Simulation summary

| Formula | Space group | System | Theory | Result |
|---|---|---|---|---|
| Ni₄Cu₃ | I4/mmm | - | PBEsol+DMFT | electronic heat capacity coefficient γ 62.587 mJ/(mol K²) |
| LaAu2Sn2 | I4/mmm | - | r2SCAN | energy above hull 51 meV/atom; cohesive energy 4.08 eV/atom; states at Fermi level 0.31 per eV per atom; unenhanced Sommerfeld coefficient 3.65 mJ/(mol K²); density 10.44 g/cm³; formation energy with spin-orbit coupling -0.633 eV/atom |
| V2Cr2GaSnC2 | P3m1 | 1 + 1 superlattice | PBEsol+DMFT | electronic heat capacity coefficient γ 18.904 mJ/(mol K²) |
| AcAl₂ | P6/mmm | - | r2SCAN | energy above hull 0.0 meV/atom; cohesive energy 4.04 eV/atom; states at Fermi level 0.53 per eV per atom; unenhanced Sommerfeld coefficient 3.75 mJ/(mol K²); density 5.54 g/cm³; formation energy with spin-orbit coupling -0.470 eV/atom |
| Ca₂YZrAs₄ | P2/m | - | r2SCAN | energy above hull 58 meV/atom; cohesive energy 4.60 eV/atom; states at Fermi level 0.33 per eV per atom; unenhanced Sommerfeld coefficient 6.16 mJ/(mol K²); density 4.77 g/cm³ |
| Co₄Ir₅ | Immm | - | r2SCAN | energy above hull 71 meV/atom; cohesive energy 5.99 eV/atom; states at Fermi level 1.04 per eV per atom; unenhanced Sommerfeld coefficient 22.05 mJ/(mol K²); density 17.15 g/cm³; formation energy with spin-orbit coupling 0.060 eV/atom |
| D019 Ti₃Sn | - | uniaxial [0001] strain of +0.75% | PBEsol+DMFT | electronic heat capacity coefficient γ 14.764 mJ/(mol K²) |
| HfZr2Rh6Ga3 | Immm | at 7.5 GPa | PBEsol+DMFT | electronic heat capacity coefficient γ 7.86 mJ/(mol K²) |